When RbK3Cd2H8 in P-3m1 is calculated with DFT (r2SCAN), the ΔH$_{f}$ is -0.2 eV per atom. When Zr$_{2}$Co$_{2}$Zn$_{3}$ in C2/m is calculated with DFT (r2SCAN), the ΔH$_{f}$ is -0.2 eV per atom. We ran DFT (PBEsol) on Li3SnTe in P4/nmm and found that its ΔH$_{f}$ is -0.7 eV per atom. When La$_{2}$ZnSn in Pmm2 is calculated with hybrid DFT (HSE06), the ΔH$_{f}$ is -0.6 eV per atom. When CuCoSnSe4 in Imma is calculated with PET-OMat-S (machine-learned potential), the ΔH$_{f}$ is -0.3 eV per atom. We ran DFT (r2SCAN) on CrNiC in Pmn2$_{1}$ and found that its ΔH$_{f}$ is 0.1 eV per atom. When RbNaCeO3 in P21/m is calculated with DFT (r2SCAN), the ΔH$_{f}$ is -2.6 eV per atom. We ran r2SCAN+rVV10 on WMoSe$_{2}$S$_{2}$ in P1 and found that its ΔH$_{f}$ is -0.9 eV per atom. When Hf$_{3}$Si$_{2}$ in P4/mbm is calculated with r2SCAN+D4, the ΔH$_{f}$ is -0.9 eV per atom. We ran SevenNet-l3i5 (machine-learned potential) on MgAg2SnS4 in P-42m and found that its ΔH$_{f}$ is -0.5 eV per atom. We ran PET-OMat-S (machine-learned potential) on In3GaSb4 in I-42m and found that its ΔH$_{f}$ is -0.1 eV per atom. When Ce3NiPt2In3 in P-62m is calculated with DFT (r2SCAN), the ΔH$_{f}$ is -0.9 eV per atom. When HfZr$_{6}$TaN$_{8}$ in Fm$\bar{3}$m is calculated with DFT (PBEsol), the ΔH$_{f}$ is -1.8 eV per atom. When IrV2O7 in C2/c is calculated with HSE06+D3, the ΔH$_{f}$ is -1.8 eV per atom. We ran DFT (r2SCAN) on a disordered solid solution of (Ba$_{x}$Sr$_{1-x}$)$_{2}$CuO$_{3}$ (x = 0.35) in Immm and found that its ΔH$_{f}$ is -2.3 eV per atom. When TaMnNiRh in I$\bar{4}$m2 is calculated with DFT-LDA (remark: doubtful: it includes the strain energy of another functional's geometry), the ΔH$_{f}$ is -0.2 eV per atom. When Pb$_{4}$SnS$_{2}$Se$_{3}$ in R$\bar{3}$m is calculated with DFT (r2SCAN), the ΔH$_{f}$ is -0.6 eV per atom. When Ti2IrGe5 in C222 is calculated with TM, the ΔH$_{f}$ is -0.4 eV per atom. When Sc3Ag4Al2 in C2/m is calculated with DFT (r2SCAN), the ΔH$_{f}$ is -0.3 eV per atom. When K$_{4}$Pu$_{3}$ZrS$_{8}$ in R$\bar{3}$m is calculated with r2SCAN+rVV10, the ΔH$_{f}$ is -1.9 eV per atom. We ran DFT (r2SCAN) on Ag$_{3}$RuO$_{4}$ in P$\bar{1}$ and found that its ΔH$_{f}$ is -0.5 eV per atom. We ran DFT (r2SCAN) on ScAlTiO$_{5}$ in P$\bar{1}$ and found that its ΔH$_{f}$ is -3.5 eV per atom. We ran DFT (r2SCAN) on Ge$_{3}$(PO$_{4}$)F$_{3}$ in R3 and found that its ΔH$_{f}$ is -2.0 eV per atom. When Mn6RhPt in P4/mmm is calculated with DFT (r2SCAN), the ΔH$_{f}$ is -0.4 eV per atom.